According to r2SCAN+SOC, trigonal ordered MoTe$_{1.5}$Se$_{0.5}$ in P3m1 (remark: The undoped crystal's own electrons and holes change the coefficient by 10 μV/K or more up to 10¹⁸ per cm³ at 600 K and up to 10¹⁹ at 900 K, and the second set's often at heavier doping and lower temperature too. Those values, of which some even have their sign reversed, hang on the gap, and on giving electrons and holes the same relaxation time. r2SCAN usually makes a gap too narrow. HSE06 gives these bands a gap of 0.95 eV) has a undoped conductivity over relaxation time (300 K) of 1e-05 ×10¹⁸ per Ω m s, a undoped conductivity over relaxation time (600 K) of 0.015 ×10¹⁸ per Ω m s and a undoped conductivity over relaxation time (900 K) of 0.22 ×10¹⁸ per Ω m s.
According to r2SCAN+SOC, rhombohedral TlDySe$_{2}$ in R$\bar{3}$m has a undoped conductivity over relaxation time (a, 900 K) of 0.0016 ×10¹⁸ per Ω m s and a undoped conductivity over relaxation time (c, 900 K) of 0.0028 ×10¹⁸ per Ω m s.
According to r2SCAN+SOC, orthorhombic La$_{2}$ZrS$_{5}$ in Pnma has a undoped conductivity over relaxation time (900 K) of 0.00067 ×10¹⁸ per Ω m s.
According to r2SCAN+SOC, orthorhombic Ba$_{3}$MgGe$_{2}$ in Ibam (remark: The undoped crystal's own electrons and holes change the coefficient by 10 μV/K or more up to 10¹⁹ per cm³ at 600 K and up to 10²⁰ at 900 K, and the second set's often at heavier doping and lower temperature too. Those values, of which some even have their sign reversed, hang on the gap, and on giving electrons and holes the same relaxation time. r2SCAN usually makes a gap too narrow. HSE06 gives these bands a gap of 0.46 eV) has a undoped conductivity over relaxation time (c, 300 K) of 0.0091 ×10¹⁸ per Ω m s, a undoped conductivity over relaxation time (c, 600 K) of 0.44 ×10¹⁸ per Ω m s and a undoped conductivity over relaxation time (c, 900 K) of 1.9 ×10¹⁸ per Ω m s.
According to HSE06+SOC, monoclinic Sr$_{2}$Bi$_{2}$O$_{2}$Se$_{3}$ in C2/m has a undoped conductivity over relaxation time (best conducting, 600 K) of 8e-05 ×10¹⁸ per Ω m s, a undoped conductivity over relaxation time (best conducting, 900 K) of 0.0086 ×10¹⁸ per Ω m s, a undoped conductivity over relaxation time (second, 600 K) of 5.4e-05 ×10¹⁸ per Ω m s, a undoped conductivity over relaxation time (second, 900 K) of 0.0054 ×10¹⁸ per Ω m s, a undoped conductivity over relaxation time (third, 600 K) of 8.4e-06 ×10¹⁸ per Ω m s and a undoped conductivity over relaxation time (third, 900 K) of 0.00089 ×10¹⁸ per Ω m s.
At the HSE06+SOC level, orthorhombic Ca$_{5}$Ga$_{2}$Sb$_{6}$ in Pbam shows a undoped conductivity over relaxation time (a, 300 K) of 0.0024 ×10¹⁸ per Ω m s, a undoped conductivity over relaxation time (a, 600 K) of 0.098 ×10¹⁸ per Ω m s, a undoped conductivity over relaxation time (a, 900 K) of 0.38 ×10¹⁸ per Ω m s, a undoped conductivity over relaxation time (b, 300 K) of 0.0059 ×10¹⁸ per Ω m s, a undoped conductivity over relaxation time (b, 600 K) of 0.28 ×10¹⁸ per Ω m s and a undoped conductivity over relaxation time (b, 900 K) of 1.1 ×10¹⁸ per Ω m s.
According to HSE06+SOC, Hf2ZrPt4Sb4 in I-42m has a undoped conductivity over relaxation time (900 K) of 0.0021 ×10¹⁸ per Ω m s.
At the HSE06+SOC level, KC3O4N3 in C2/m shows a undoped conductivity over relaxation time (900 K) of 0.00029 ×10¹⁸ per Ω m s.
According to HSE06+SOC, orthorhombic Hg$_{2}$CdTeSe$_{2}$ in Cmc2$_{1}$ has a undoped conductivity over relaxation time (300 K) of 0.0040 ×10¹⁸ per Ω m s, a undoped conductivity over relaxation time (600 K) of 0.17 ×10¹⁸ per Ω m s and a undoped conductivity over relaxation time (900 K) of 0.70 ×10¹⁸ per Ω m s.
According to r2SCAN+SOC, tetragonal BeSnSb$_{2}$ in I$\bar{4}$2d (remark: The undoped crystal's own electrons and holes change the coefficient by 10 μV/K or more up to 10¹⁹ per cm³ at 300 K, up to 10¹⁹ at 600 K and up to 10²⁰ at 900 K, and the second set's often at heavier doping and lower temperature too. Those values hang on the gap, and on giving electrons and holes the same relaxation time. r2SCAN usually makes a gap too narrow. HSE06 gives these bands a gap of 0.37 eV) has a undoped conductivity over relaxation time (a, 300 K) of 0.37 ×10¹⁸ per Ω m s, a undoped conductivity over relaxation time (a, 600 K) of 2.1 ×10¹⁸ per Ω m s, a undoped conductivity over relaxation time (a, 900 K) of 4.9 ×10¹⁸ per Ω m s, a undoped conductivity over relaxation time (c, 300 K) of 0.20 ×10¹⁸ per Ω m s, a undoped conductivity over relaxation time (c, 600 K) of 1.1 ×10¹⁸ per Ω m s and a undoped conductivity over relaxation time (c, 900 K) of 2.6 ×10¹⁸ per Ω m s.
At the HSE06+SOC level, BiIn2S4 in Imma shows a undoped conductivity over relaxation time (c, 300 K) of 180 ×10¹⁸ per Ω m s, a undoped conductivity over relaxation time (c, 600 K) of 180 ×10¹⁸ per Ω m s and a undoped conductivity over relaxation time (c, 900 K) of 180 ×10¹⁸ per Ω m s.
According to r2SCAN+SOC, triclinic ZnGaAlTe$_{2}$Se$_{2}$ in P1 has a undoped conductivity over relaxation time (best conducting, 900 K) of 0.00013 ×10¹⁸ per Ω m s, a undoped conductivity over relaxation time (second, 900 K) of 6.4e-05 ×10¹⁸ per Ω m s and a undoped conductivity over relaxation time (third, 900 K) of 4e-05 ×10¹⁸ per Ω m s.